Formula	Space group	Theory	Result	expt.
Zn4SiP4	P-4m2	r2SCAN	modulus of rigidity 48 GPa; modulus of elasticity 121 GPa	-
AgPF6	Fm-3m	r2SCAN	modulus of rigidity 5.0 GPa; modulus of elasticity 14.3 GPa; Poisson ratio 0.42; mass per unit volume 3.11 g cm⁻³; bulk modulus 31.1 GPa; universal anisotropy index (5G_V/GR + KV/KR − 6) 43	-
Yb2Cr2C3	C2/m	r2SCAN	modulus of rigidity 58.8 GPa; modulus of elasticity 153 GPa; Poisson ratio 0.30; mass per unit volume 8.65 g cm⁻³; bulk modulus 125 GPa; universal anisotropy index (5G_V/GR + KV/KR − 6) 1.4	-
Rh2O3	Pbcn	r2SCAN	modulus of rigidity 124 GPa; modulus of elasticity 320 GPa; Poisson ratio 0.30; mass per unit volume 8.31 g cm⁻³; bulk modulus 262 GPa; universal anisotropy index (5G_V/GR + KV/KR − 6) 0.19	density = 8.28 g/cm³ (high-pressure orthorhombic, directly measured density)
LaBi3Ti3O12	Pc	r2SCAN	modulus of rigidity 60.4 GPa; modulus of elasticity 148 GPa; Poisson ratio 0.23; mass per unit volume 7.50 g cm⁻³; bulk modulus 90.4 GPa; universal anisotropy index (5G_V/GR + KV/KR − 6) 0.39	-
GeF3	Fm-3m	r2SCAN	modulus of rigidity 19.3 GPa; modulus of elasticity 52.9 GPa; Poisson ratio 0.37; mass per unit volume 3.30 g cm⁻³; bulk modulus 69.5 GPa; universal anisotropy index (5G_V/GR + KV/KR − 6) 6.8	-
Sr3AlN3	P63/m	r2SCAN+rVV10	modulus of rigidity 40 GPa; modulus of elasticity 100 GPa	-
L12 Mn3Ir	Pm-3m	r2SCAN	modulus of rigidity 94 GPa; modulus of elasticity 231 GPa	-
KGdCuO3	C2/m	r2SCAN+U+rVV10	modulus of rigidity 52 GPa; modulus of elasticity 132 GPa	-
Bi4Ta2O11	P-1	r2SCAN	modulus of rigidity 48 GPa; modulus of elasticity 122 GPa	-
CuAsSe	Pnma	r2SCAN	modulus of rigidity 26.9 GPa; modulus of elasticity 71.5 GPa; Poisson ratio 0.33; mass per unit volume 5.62 g cm⁻³; bulk modulus 68.2 GPa; universal anisotropy index (5G_V/GR + KV/KR − 6) 0.93	CuAsSe (Pbcn): density = 5.5 g/cm³ (single crystal, measured density)
ordered Sr0.5Ca0.5YSe2	P2/m	r2SCAN+rVV10	modulus of rigidity 41.8 GPa; modulus of elasticity 104 GPa; Poisson ratio 0.24; mass per unit volume 5.06 g cm⁻³; bulk modulus 66.8 GPa; universal anisotropy index (5G_V/GR + KV/KR − 6) 1.3	-
PdCr2Se4	Fd-3m	r2SCAN	modulus of rigidity 13.0 GPa; modulus of elasticity 37.0 GPa; Poisson ratio 0.42; mass per unit volume 6.03 g cm⁻³; bulk modulus 81.1 GPa; universal anisotropy index (5G_V/GR + KV/KR − 6) 4.1	-
Zr5BSb3	P63/mcm	PBEsol	modulus of rigidity 86 GPa; modulus of elasticity 212 GPa	-
Ta8Sn	R-3	r2SCAN	modulus of rigidity 57 GPa; modulus of elasticity 157 GPa	-
Ni5SbSe2	I4/mmm	r2SCAN+rVV10	modulus of rigidity 33.2 GPa; modulus of elasticity 83.6 GPa; Poisson ratio 0.26; mass per unit volume 7.81 g cm⁻³; bulk modulus 53.3 GPa; universal anisotropy index (5G_V/GR + KV/KR − 6) 0.78	-
CsAl(NH2)4	P4/n	r2SCAN+rVV10	modulus of rigidity 12.0 GPa; modulus of elasticity 30.0 GPa; Poisson ratio 0.25; mass per unit volume 2.61 g cm⁻³; bulk modulus 19.7 GPa; universal anisotropy index (5G_V/GR + KV/KR − 6) 0.31	-
Cu2FeSbO6	P1	r2SCAN+U	modulus of rigidity 69.3 GPa; modulus of elasticity 184 GPa; Poisson ratio 0.33; mass per unit volume 6.27 g cm⁻³; bulk modulus 173 GPa; universal anisotropy index (5G_V/GR + KV/KR − 6) 0.29	-
CaHfAs2	R-3m	r2SCAN	modulus of rigidity 54.7 GPa; modulus of elasticity 133 GPa; Poisson ratio 0.22; mass per unit volume 6.72 g cm⁻³; bulk modulus 78.5 GPa; universal anisotropy index (5G_V/GR + KV/KR − 6) 0.54	-
MnFe2Zn6	C2/m	r2SCAN	modulus of rigidity 38.0 GPa; modulus of elasticity 102 GPa; Poisson ratio 0.35; mass per unit volume 7.69 g cm⁻³; bulk modulus 110 GPa; universal anisotropy index (5G_V/GR + KV/KR − 6) 8.8	-
Y4Mg3Co2	P2/m	r2SCAN	modulus of rigidity 24.8 GPa; modulus of elasticity 63.2 GPa; Poisson ratio 0.28; mass per unit volume 4.15 g cm⁻³; bulk modulus 46.8 GPa; universal anisotropy index (5G_V/GR + KV/KR − 6) 0.92	-
Ba39TcBi16O16	I4/mmm	r2SCAN+rVV10	modulus of rigidity 18 GPa; modulus of elasticity 46 GPa	-
Zr2Cu2Al	Cmmm	r2SCAN	modulus of rigidity 48.4 GPa; modulus of elasticity 128 GPa; Poisson ratio 0.32; mass per unit volume 6.63 g cm⁻³; bulk modulus 116 GPa; universal anisotropy index (5G_V/GR + KV/KR − 6) 1.3	-
Pd3ZnB	Cc	r2SCAN	modulus of rigidity 37.2 GPa; modulus of elasticity 103 GPa; Poisson ratio 0.39; mass per unit volume 9.73 g cm⁻³; bulk modulus 140 GPa; universal anisotropy index (5G_V/GR + KV/KR − 6) 2.9	-
suolunite (Ca2Si2O5(OH)2·H2O)	-	r2SCAN	modulus of rigidity 44 GPa; modulus of elasticity 108 GPa	-
Mn2FeN3	I4/mmm	r2SCAN	modulus of rigidity 117 GPa; modulus of elasticity 295 GPa	-
ordered LaSb0.5P0.5	R-3m	r2SCAN+rVV10	modulus of rigidity 39.1 GPa; modulus of elasticity 97.9 GPa; Poisson ratio 0.25; mass per unit volume 5.76 g cm⁻³; bulk modulus 66.3 GPa; universal anisotropy index (5G_V/GR + KV/KR − 6) 1.0	-
AgIn4AlTe8	P-42m	r2SCAN+rVV10	modulus of rigidity 14.7 GPa; modulus of elasticity 37.8 GPa; Poisson ratio 0.29; mass per unit volume 5.58 g cm⁻³; bulk modulus 29.7 GPa; universal anisotropy index (5G_V/GR + KV/KR − 6) 0.82	-
Fe8MoO3(PO4)(P2O7)3	P1	r2SCAN+U	modulus of rigidity 43 GPa; modulus of elasticity 115 GPa	-
Na4CoO3	Cc	r2SCAN+U	modulus of rigidity 22.1 GPa; modulus of elasticity 57.9 GPa; Poisson ratio 0.31; mass per unit volume 2.85 g cm⁻³; bulk modulus 50.9 GPa; universal anisotropy index (5G_V/GR + KV/KR − 6) 0.42	-
Y12Pd5In	Immm	r2SCAN	modulus of rigidity 26.6 GPa; modulus of elasticity 69.7 GPa; Poisson ratio 0.31; mass per unit volume 5.97 g cm⁻³; bulk modulus 61.5 GPa; universal anisotropy index (5G_V/GR + KV/KR − 6) 0.12	-
RbLiS	P4/nmm	r2SCAN	modulus of rigidity 16.3 GPa; modulus of elasticity 40.8 GPa; Poisson ratio 0.25; mass per unit volume 2.93 g cm⁻³; bulk modulus 27.1 GPa; universal anisotropy index (5G_V/GR + KV/KR − 6) 0.58	-